Calculated properties

Formula; Space group; Theory; Result
BaGa2H2; P-3m1; r2SCAN+D3; "cell volume 85.75 Å³; number of formula units Z 1"
Pd3Ge; #221; DFT-HSE06; "cell volume (Z = 1) 58.84 Å³; volume per atom 14.71 Å³"
Rb2Cu2ZrS4; #12; DFT-HSE06; unit cell volume (Z = 2) 398.8 Å³
Ta3W3Al2; #155; EAM (force field); unit cell volume (hexagonal axes, 24 atoms) 421.3 Å³
LiFeAlF6; P321; PBE+U; "conventional cell volume (27 atoms) 298.6 Å³; volume per atom 11.06 Å³"
Ag3Be2AuSi2Se8; #81; DFT-r2SCAN; "unit cell volume 356.0 Å³; number of formula units Z 1; volume per atom 22.25 Å³"
CoNiSi; #189; DFT-r2SCAN; "conventional cell volume (9 atoms) 96.12 Å³; volume per atom 10.68 Å³"
MgAl2GeSe2; I-4m2; r2SCAN+rVV10; "unit-cell volume (12 atoms) 292.8 Å³; volume per atom 24.40 Å³"
Li2BiSbO6; C2; DFT-r2SCAN; unit cell volume (Z = 2) 244.4 Å³
Mg2HfTiO6; #87; DFT-PBEsol; "unit-cell volume 223.4 Å³; number of formula units Z 2; volume per atom 11.17 Å³"
MgAl2Te4; #82; r2SCAN+rVV10; conventional cell volume (Z = 2) 451.1 Å³
Hf5Te; #12; DFT-PBEsol; cell volume V (Z = 2) 257.7 Å³
CdHg2Zn2Te5; #160; PET-OMat-S (machine-learned potential); "conventional cell volume (hexagonal axes) 1014 Å³; number of atoms in the cell 30"
RePt2; P-3m1; optB86b-vdW; cell volume V (Z = 1) 45.21 Å³
ScRh2Be; #123; DFT-r2SCAN; volume of the unit cell (4 atoms) 54.24 Å³
KCuSe; #63; DFT-HSE06; unit-cell volume (Z = 4) 433.2 Å³
K2NiF4-type Ba2ZrO4; -; DFT-r2SCAN; unit-cell volume (14 atoms) 237.3 Å³
Fe2PtNi9; #123; DFT-PBEsol; cell volume (12 atoms) 131.4 Å³
RuPt; #123; DFT-PBEsol; unit cell volume (Z = 1) 28.27 Å³
Sc2In2AlGaN6; #6; MACE-MPA-0+D3(BJ) (machine-learned potential); "unit cell volume 130.7 Å³; number of formula units Z 1"
LaRu3Si2; #191; DFT-PBE; unit cell volume (6 atoms) 102.0 Å³
Ta2Te3; #11; rVV10; "unit cell volume 272.0 Å³; number of atoms in the cell 10"
TaP; R3m; PET-OMat-S (machine-learned potential); "unit-cell volume (hexagonal axes) 192.8 Å³; number of atoms in the cell 12"
Ag2PbSSe2; Cmc21; DFT-PBEsol; "volume of the unit cell 642.3 Å³; number of atoms in the cell 24"